Simulation summary

| Crystal | Symmetry | System | Functional | Lowest optical phonon at the zone centre (negative if imaginary) [cm⁻¹] |
|---|---|---|---|---|
| BaGaSnH | No. 156 | same cell size and shape as SrGaSnH | MACE-MPA-0 (machine-learned potential) | 108.2 |
| ordered Sc₀.₂₅Al₀.₇₅N | No. 25 | same cell size and shape as GaAl₃N₄ | PET-MAD-S 1.6 (machine-learned potential) | 186.2 |